Simulation summary

DFT-r2SCAN run on Y₃Au (space group Pnma, #62) finished: net magnetic moment μ = 0.12 μB per atom
DFT-r2SCAN run on InPaO₄ (space group Pbcn, #60) finished: net magnetic moment μ = 0.00 μB per atom
DFT-r2SCAN run on LaHo₃(OH)₁₂ (space group P6̄, #174) (remark: 4f moments left out) finished: net magnetic moment μ = 0.00 μB per atom
DFT-r2SCAN run on VRuRh (space group P3m1, #156) finished: net magnetic moment μ = 0.02 μB per atom
DFT-r2SCAN run on KLiZn₃O₄ (space group Cm, #8) finished: net magnetic moment μ = 0.00 μB per atom
EV93 run on trirutile nickel tantalate finished: net magnetic moment μ = 0.22 μB per atom
DFT-r2SCAN run on BeCdSn2P4 (space group I-4) finished: net magnetic moment μ = 0.00 μB per atom
DFT-HSE06 run on Fe₇Ga (space group I4/mmm, #139), (110) in-plane biaxial strain of +3%, no out-of-plane cell relaxation finished: net magnetic moment μ = 2.59 μB per atom
r2SCAN+rVV10 run on Cd₅Se₄S (space group R3m, #160) finished: net magnetic moment μ = 0.00 μB per atom
r2SCAN+rVV10 run on In3Sn (space group Pm-3m) finished: net magnetic moment μ = 0.00 μB per atom
r2SCAN+rVV10 run on GaMo3Se3 (space group P-3) finished: net magnetic moment μ = 0.00 μB per atom
PBEsol+SOC run on CrPd₈ (space group I4/mmm, #139), magnetic moments reversed on every other (110) plane finished: net magnetic moment μ = 0.00 μB per atom
r2SCAN+U run on CaAgCrCl₆ (space group P3̄1c, #163) finished: net magnetic moment μ = 0.33 μB per atom
DFT-r2SCAN run on Hf4TaFe5 (space group P4/mmm) finished: net magnetic moment μ = 0.00 μB per atom
B3LYP run on CeB4 (space group P4/mbm) finished: net magnetic moment μ = 0.19 μB per atom
DFT-r2SCAN run on TiCoFe₄ (space group F4̄3m, #216) (remark: doubtful) finished: net magnetic moment μ = 1.75 μB per atom
DFT-r2SCAN run on MoIr (space group Pmma, #51) finished: net magnetic moment μ = 0.00 μB per atom
DFT-r2SCAN run on Ca₄MgS₅ (space group I4/m, #87) finished: net magnetic moment μ = 0.00 μB per atom
DFT (LDA) run on Co₅Pd₃ (space group R3m, #160), ferromagnetic finished: net magnetic moment μ = 1.21 μB per atom
DFT-r2SCAN run on Mn₂C (space group Pnnm, #58) finished: net magnetic moment μ = 1.75 μB per atom
r2SCAN+U run on α-VO(TeO₃) finished: net magnetic moment μ = 0.17 μB per atom
DFT-r2SCAN run on Ca2MnN3 (space group P-1) finished: net magnetic moment μ = 0.00 μB per atom
r2SCAN+U+rVV10 run on LiTlMnCl4 (space group P21/m) finished: net magnetic moment μ = 0.00 μB per atom
SCAN run on Nb₃WFe₂ (space group P4/mmm, #123), ferromagnetic finished: net magnetic moment μ = 0.38 μB per atom